DFT results

crystal; symmetry; method; result; measured
tetragonal TlBCl₄; P4̄2₁c; r2SCAN shifted to the HSE06 gap + SOC; "ordinary refractive index at 589 nm 1.85; n_c(589 nm) 1.88"; -
orthorhombic HgCl₂·H₂O; Cmc2₁; r2SCAN+rVV10 shifted to the HSE06 gap; "refractive index n along [100] at λ = 589 nm 1.93; n (E ∥ b, λ = 589 nm) 1.75; n_c(589 nm) 1.93"; -
KBeGaBr4; P21/m; r2SCAN+rVV10 shifted to the HSE06 gap; "refractive index (589 nm, nearly ⊥ bc plane) 1.94; n (E ∥ b, λ = 589 nm) 1.96; refractive index at 4° from [001] at a wavelength of 589 nm 1.98"; -
orthorhombic La₂MoTe₃O₁₂; Pnma; r2SCAN shifted to the HSE06 gap; "refractive index n along [100] at λ = 589 nm 2.04; n (E ∥ b, λ = 589 nm) 2.05; n_c(589 nm) 2.06"; -
monoclinic C₄H₇N₃O₃; P2₁/c; r2SCAN+rVV10 shifted to the HSE06 gap; "refractive index at 25° from [001] at a wavelength of 589 nm 1.47; n (E ∥ b, λ = 589 nm) 1.78; n(589 nm) at 18° from the a axis 1.80"; -
monoclinic Cs₃UI₂Cl₆; C2/m; r2SCAN+U shifted to the HSE06 gap; "n(589 nm) at 39° from the a axis 1.67; n (E ∥ b, λ = 589 nm) 1.69; refractive index at 38° from [001] at a wavelength of 589 nm 1.93"; -
monoclinic Mg₂Ge₃O₈; C2/m; r2SCAN shifted to the HSE06 gap; "index of refraction for 589 nm light polarized perpendicular to the bc-plane 1.77; n (E ∥ b, λ = 589 nm) 1.82; n_c(589 nm) 1.82"; -
monoclinic CoTaO₄; P2/c; r2SCAN+U shifted to the HSE06 gap; "n (E ∥ b, λ = 589 nm) 2.43; n(589 nm) at 37° from the a axis 2.46; refractive index at 39° from [001] at a wavelength of 589 nm 2.54"; -
Pb2InUS6; R3; r2SCAN+rVV10 shifted to the HSE06 gap; "ordinary refractive index at 589 nm 3.24; n_c(589 nm) 3.09"; -
rhombohedral EuMg(CO₃)₂; R3̄; r2SCAN shifted to the HSE06 gap; "ordinary refractive index at 589 nm 1.76; n_c(589 nm) 1.61"; -
rhombohedral Sr₃Pb(CO₃)₄; R32; r2SCAN shifted to the HSE06 gap; "ordinary refractive index at 589 nm 1.75; n_c(589 nm) 1.58"; -
Mg4(CN2)N2; Pnma; r2SCAN shifted to the HSE06 gap; "refractive index n along [100] at λ = 589 nm 2.22; n (E ∥ b, λ = 589 nm) 1.97; n_c(589 nm) 2.18"; -
rhombohedral Cs₄Ac₃BiS₈; R3̄m; r2SCAN+rVV10 shifted to the HSE06 gap; "ordinary refractive index at 589 nm 2.38; n_c(589 nm) 2.25"; -
tetragonal CaGe₂P₂; P4₂mc; r2SCAN shifted to the HSE06 gap; "ordinary refractive index at 589 nm 4.25; n_c(589 nm) 3.83"; -
monoclinic Al₂Te₃ (dialuminum tritelluride); Cc; r2SCAN+rVV10 shifted to the HSE06 gap; "n(589 nm) at 9° from the a axis 2.95; n (E ∥ b, λ = 589 nm) 3.02; n (λ = 589 nm, E nearly ⊥ ab) 3.04"; -
orthorhombic KCuThSeS₂; Cmcm; r2SCAN+rVV10 shifted to the HSE06 gap; "refractive index n along [100] at λ = 589 nm 2.55; n (E ∥ b, λ = 589 nm) 2.28; n_c(589 nm) 2.60"; -
rhombohedral Lu₂O₃ (lutetium sesquioxide); R3̄c; r2SCAN shifted to the HSE06 gap; "ordinary refractive index at 589 nm 1.99; n_c(589 nm) 1.94"; Lu2O3 (Ia-3): refractive index 1.93 (ceramic, at 532 nm)
monoclinic NaTlWS₄; P2₁/m; r2SCAN+rVV10 shifted to the HSE06 gap; "n(589 nm) at 7° from the a axis 2.62; n (E ∥ b, λ = 589 nm) 2.73; n (λ = 589 nm, E nearly ⊥ ab) 2.75"; -
monoclinic C₁₅H₁₅IN₂O₄; Cc; r2SCAN+rVV10 shifted to the HSE06 gap; "n (E ∥ b, λ = 589 nm) 1.69; refractive index at 5° from [001] at a wavelength of 589 nm 1.90; refractive index (589 nm, nearly ⊥ bc plane) 2.27"; -
rhombohedral KBe₂NpBr₈; R3̄; r2SCAN+rVV10 shifted to the HSE06 gap; "ordinary refractive index at 589 nm 1.82; n_c(589 nm) 1.85"; -
hexagonal TlScS₂; P6₃/mmc; r2SCAN shifted to the HSE06 gap; "ordinary refractive index at 589 nm 2.89; n_c(589 nm) 3.00"; -
orthorhombic LaBi₃O₄I₄; Amm2; r2SCAN+rVV10 shifted to the HSE06 gap; "refractive index n along [100] at λ = 589 nm 2.76; n (E ∥ b, λ = 589 nm) 2.75; n_c(589 nm) 2.52"; -
KHBr; C2/m; r2SCAN+rVV10 shifted to the HSE06 gap; "refractive index at 46° from [001] at a wavelength of 589 nm 1.55; n (E ∥ b, λ = 589 nm) 1.55; n(589 nm) at 44° from the a axis 1.58"; -
monoclinic CaAl₂SiO₆; Cc; r2SCAN shifted to the HSE06 gap; "n(589 nm) at 26° from the a axis 1.70; n (E ∥ b, λ = 589 nm) 1.71; refractive index at 42° from [001] at a wavelength of 589 nm 1.72"; CaAl2SiO6 (clinopyroxene, C2/c): refractive index 1.71 (at 589 nm, least principal value)
tetragonal Zn₄MnTe₄Se; I4̄; r2SCAN+rVV10 shifted to the HSE06 gap; "ordinary refractive index at 589 nm 2.94; n_c(589 nm) 2.93"; -
tetragonal Ca₃Cr₂O₇; I4/mmm; r2SCAN+U shifted to the HSE06 gap; "ordinary refractive index at 589 nm 2.33; n_c(589 nm) 3.25"; -
K2Cr3O10; P21/c; r2SCAN shifted to the HSE06 gap; "refractive index at 16° from [001] at a wavelength of 589 nm 1.99; n (E ∥ b, λ = 589 nm) 2.02; n(589 nm) at 56° from the a axis 2.08"; -
triclinic C₇H₅NO₅Sr; P1̄; r2SCAN+rVV10 shifted to the HSE06 gap; "n(589 nm) at 41° from the a axis 1.55; principal refractive index at 589 nm (37° from b) 1.93; refractive index at 36° from [001] at a wavelength of 589 nm 1.97"; -
Na5PuO6; C2/m; r2SCAN shifted to the HSE06 gap; "n(589 nm) at 24° from the a axis 2.02; n (E ∥ b, λ = 589 nm) 2.03; refractive index at 44° from [001] at a wavelength of 589 nm 2.04"; -
orthorhombic SiH₄Se; Amm2; r2SCAN+rVV10 shifted to the HSE06 gap; "refractive index n along [100] at λ = 589 nm 2.03; n (E ∥ b, λ = 589 nm) 1.70; n_c(589 nm) 1.81"; -
Mn2TiS6; C2/m; r2SCAN+rVV10 shifted to the HSE06 gap; "refractive index at 31° from [001] at a wavelength of 589 nm 3.56; n (E ∥ b, λ = 589 nm) 3.87; n(589 nm) at 48° from the a axis 4.51"; -
monoclinic Sn₁₅Os₃O₁₄; Cm; r2SCAN shifted to the HSE06 gap; "refractive index (589 nm, nearly ⊥ bc plane) 2.75; refractive index at 5° from [001] at a wavelength of 589 nm 2.83; n (E ∥ b, λ = 589 nm) 2.87"; -